{"compound": "AgMg2InSe4", "space_group": "I-42m", "method": "hybrid DFT (HSE06)", "high-frequency relative permittivity": 5.36, "index of refraction": 2.32, "birefringence magnitude": 0.024, "optical reflectivity at photon energies below Eg": 0.157, "clamped-ion polarisability [Å³ per formula unit]": 30.3}
{"compound": "CaZn2(BO3)2", "space_group": "P-3", "method": "hybrid DFT (HSE06)", "high-frequency relative permittivity": 2.91, "index of refraction": 1.71, "birefringence magnitude": 0.099, "optical reflectivity at photon energies below Eg": 0.068, "clamped-ion polarisability [Å³ per formula unit]": 12.0}
{"compound": "K2NaYF6", "space_group": "Fm-3m", "method": "hybrid DFT (HSE06)", "high-frequency relative permittivity": 1.92, "index of refraction": 1.38, "birefringence magnitude": 0.000, "optical reflectivity at photon energies below Eg": 0.026, "clamped-ion polarisability [Å³ per formula unit]": 9.29}
{"compound": "RbIn3Cr2O8(OH)6", "space_group": "R-3m", "method": "hybrid DFT (HSE06)", "high-frequency relative permittivity": 2.99, "index of refraction": 1.73, "birefringence magnitude": 0.018, "optical reflectivity at photon energies below Eg": 0.071, "clamped-ion polarisability [Å³ per formula unit]": 30.5}
{"compound": "fluorosulphuric acid (HSO3F)", "space_group": "P212121", "method": "hybrid DFT (HSE06)", "high-frequency relative permittivity": 2.10, "index of refraction": 1.45, "birefringence magnitude": 0.106, "optical reflectivity at photon energies below Eg": 0.034, "clamped-ion polarisability [Å³ per formula unit]": 4.55}
{"compound": "Rb2NaTiF6", "space_group": "Immm", "method": "r2SCAN+U and HSE06", "high-frequency relative permittivity": 2.11, "ionic dielectric constant": 4.42, "index of refraction": 1.45, "birefringence magnitude": 0.004, "optical reflectivity at photon energies below Eg": 0.034, "clamped-ion polarisability [Å³ per formula unit]": 9.88}
{"compound": "La2B8O15", "space_group": "P2/c", "method": "DFT (r2SCAN)", "high-frequency relative permittivity": 3.41, "ionic dielectric constant": 8.49, "index of refraction": 1.85, "birefringence magnitude": 0.008, "optical reflectivity at photon energies below Eg": 0.088, "clamped-ion polarisability [Å³ per formula unit]": 23.1}
{"compound": "NaZn(SO4)F", "space_group": "C2/c", "method": "DFT (r2SCAN)", "high-frequency relative permittivity": 2.52, "index of refraction": 1.59, "birefringence magnitude": 0.032, "optical reflectivity at photon energies below Eg": 0.052, "clamped-ion polarisability [Å³ per formula unit]": 7.42, "largest ωLO among the polar modes [cm⁻¹]": 1193}
{"compound": "VMoF6", "space_group": "R-3", "method": "r2SCAN+U and HSE06", "high-frequency relative permittivity": 2.70, "ionic dielectric constant": 2.77, "index of refraction": 1.64, "birefringence magnitude": 0.029, "optical reflectivity at photon energies below Eg": 0.059, "clamped-ion polarisability [Å³ per formula unit]": 9.12}
{"compound": "α-hafnium oxyphosphate", "space_group": "C2/m", "method": "DFT (r2SCAN)", "high-frequency relative permittivity": 3.12, "ionic dielectric constant": 5.81, "index of refraction": 1.77, "birefringence magnitude": 0.030, "optical reflectivity at photon energies below Eg": 0.077, "clamped-ion polarisability [Å³ per formula unit]": 16.8}
{"compound": "BaSn2S5", "space_group": "Pccn", "method": "hybrid DFT (HSE06)", "high-frequency relative permittivity": 5.91, "index of refraction": 2.43, "birefringence magnitude": 0.220, "optical reflectivity at photon energies below Eg": 0.174, "clamped-ion polarisability [Å³ per formula unit]": 30.0}
{"compound": "Bi2NiAlO6", "space_group": "R3", "method": "r2SCAN+U and HSE06", "high-frequency relative permittivity": 7.45, "ionic dielectric constant": 23.3, "index of refraction": 2.73, "birefringence magnitude": 0.384, "optical reflectivity at photon energies below Eg": 0.215, "clamped-ion polarisability [Å³ per formula unit]": 19.2}
{"compound": "Ba3AlS4Cl", "space_group": "Pnma", "method": "r2SCAN and r2SCAN+rVV10", "high-frequency relative permittivity": 4.34, "ionic dielectric constant": 7.80, "index of refraction": 2.08, "birefringence magnitude": 0.039, "optical reflectivity at photon energies below Eg": 0.124, "clamped-ion polarisability [Å³ per formula unit]": 31.0}
{"compound": "SrCuIrO6", "space_group": "C2", "method": "hybrid DFT (HSE06)", "high-frequency relative permittivity": 6.13, "index of refraction": 2.48, "birefringence magnitude": 0.770, "optical reflectivity at photon energies below Eg": 0.180, "clamped-ion polarisability [Å³ per formula unit]": 18.4}
{"compound": "CdIn3AsSe4", "space_group": "P1", "method": "DFT (r2SCAN)", "high-frequency relative permittivity": 7.53}
{"compound": "LiNdGeO4", "space_group": "Pbcn", "method": "hybrid DFT (HSE06)", "high-frequency relative permittivity": 3.54, "index of refraction": 1.88, "birefringence magnitude": 0.012, "optical reflectivity at photon energies below Eg": 0.094, "clamped-ion polarisability [Å³ per formula unit]": 9.02}